r2SCAN predicts that the (110) facet of monoclinic Au₄Y [C2/m] (slab thickness = 10.6 Å) has a DOS within ~0.2 eV of E_F of 0.347 states/eV per atom. WC gives monoclinic RuSr₃O₆ [C2/m] (-1.5% [100] uniaxial strain) a DOS within ~0.2 eV of E_F of 0.482 states/eV per atom, a spin polarization near the Fermi level of 93.33 % and a maximum site-projected spin moment of 1.216 μB. HISS gives Ca5PdAu4 [P4/mmm] (remark: doubtful: the k-mesh, or the interpolation on it, may be too coarse) a DOS within ~0.2 eV of E_F of 0.439 states/eV per atom. r2SCAN+rVV10 predicts that SnTiSe2Te2 [P2/m] has a DOS within ~0.2 eV of E_F of 0.253 states/eV per atom, a Voigt–Reuss–Hill shear modulus of 15.93 GPa, a modulus of elasticity (Hill average) of 40.91 GPa and a Poisson's ratio from the Hill-averaged bulk and shear moduli of 0.284. PBEsol+U gives cubic NbZrSr₂O₆ [Fm-3m] a DOS within ~0.2 eV of E_F of 0.202 states/eV per atom. LDA gives hexagonal Ni₃PtSi₂ [P-6m2] a DOS within ~0.2 eV of E_F of 0.559 states/eV per atom. HSE06 gives hexagonal NbB₂ ((10-10) biaxial strain, ε = -0.8%) a DOS within ~0.2 eV of E_F of 0.278 states/eV per atom, a Fermi-surface average of v_F of 9.914 10⁵ m/s, an E_strain of 2.384 meV/atom and a ⟨σ_∥⟩ (tension positive) of -5.632 GPa. HSE06 gives hexagonal Ni₇Pt [P-6m2] (+1% [11-20] uniaxial strain) (remark: doubtful: the cell isn't fully relaxed) a DOS within ~0.2 eV of E_F of 0.274 states/eV per atom, a spin polarization near the Fermi level of -24.25 %, a maximum site-projected spin moment of 1.107 μB, an E_strain of -24.45 meV/atom and a σ_uniaxial (tensile > 0) of 1.422 GPa. r2SCAN-L gives FeB-type HfSi [Pnma] (at 2.5 GPa) a DOS within ~0.2 eV of E_F of 0.216 states/eV per atom. HSE06 predicts that tetragonal NiTiHf₂ [P4/mmm] has a DOS within ~0.2 eV of E_F of 0.836 states/eV per atom and a Fermi-surface average of v_F of 3.195 10⁵ m/s. LDA predicts that SrCu2Ga3 [P6/mmm] has a DOS within ~0.2 eV of E_F of 0.273 states/eV per atom. LDA gives tetragonal Rh₃Pd [P4/mmm] a DOS within ~0.2 eV of E_F of 1.458 states/eV per atom and a Fermi-surface average of v_F of 3.539 10⁵ m/s. PBEsol gives hexagonal Pd₂ZrMg [P6₃/mmc] a DOS within ~0.2 eV of E_F of 0.644 states/eV per atom, a Voigt–Reuss–Hill shear modulus of 41.05 GPa, a modulus of elasticity (Hill average) of 111.6 GPa, an elastic stiffness coefficient c11 of 186.6 GPa, an elastic stiffness coefficient c12 of 98.63 GPa and an elastic stiffness coefficient c13 of 99.39 GPa. PBEsol gives tetragonal Hf₃BC₃ [P4/mmm] a DOS within ~0.2 eV of E_F of 0.186 states/eV per atom. MS0 predicts that tetragonal Li₂Co₅Fe [I4/mmm] (-2.4% [100] uniaxial strain) has a DOS within ~0.2 eV of E_F of 0.656 states/eV per atom, a spin polarization near the Fermi level of -57.67 % and a maximum site-projected spin moment of 2.601 μB. r2SCAN+rVV10 gives a two-dimensional (2D) nanosheet of TaSe₂ (double layer, interlayer rotation 180°, Se–Se eclipsed across the interface) a DOS within ~0.2 eV of E_F of 0.545 states/eV per atom. HSE06 predicts that Mn2N [P63/mmc] (+3.6% biaxial strain in the (0001) plane) has a DOS within ~0.2 eV of E_F of 0.473 states/eV per atom, an E_strain of 44.38 meV/atom and a ⟨σ_∥⟩ (tension positive) of 20.96 GPa. HSE06 gives tetragonal GaTlCa₂N₂ [P4mm] (remark: doubtful: the k-mesh, or the interpolation on it, may be too coarse) a DOS within ~0.2 eV of E_F of 0.105 states/eV per atom. HSE06 predicts that orthorhombic GaInScMg [Pmmm] has a DOS within ~0.2 eV of E_F of 0.248 states/eV per atom, a Fermi-surface average of v_F of 9.109 10⁵ m/s, a Voigt–Reuss–Hill shear modulus of 50.64 GPa, a modulus of elasticity (Hill average) of 121.3 GPa, a Poisson's ratio from the Hill-averaged bulk and shear moduli of 0.198 and a longitudinal wave velocity of the polycrystalline aggregate of 5.058 km/s. r2SCAN predicts that tetragonal PtSrGe₃ [I4mm] ((001) biaxial strain, ε = -1.5%) has a DOS within ~0.2 eV of E_F of 0.309 states/eV per atom, an E_strain of 3.593 meV/atom and a ⟨σ_∥⟩ (tension positive) of -1.863 GPa. r2SCAN predicts that monoclinic Cu₅Sb [C2/m] has a DOS within ~0.2 eV of E_F of 0.245 states/eV per atom. r2SCAN gives the (001) facet of orthorhombic Mo₁₁V [Immm] (slab thickness = 13.2 Å) a DOS within ~0.2 eV of E_F of 0.661 states/eV per atom. N12 gives the (001) facet of orthorhombic BiSn₅Mg₆ [Immm] (slab thickness = 21.7 Å) a DOS within ~0.2 eV of E_F of 0.482 states/eV per atom. mBEEF predicts that trigonal CdSbAs [P3m1] has a DOS within ~0.2 eV of E_F of 0.361 states/eV per atom and a Fermi-surface average of v_F of 8.378 10⁵ m/s.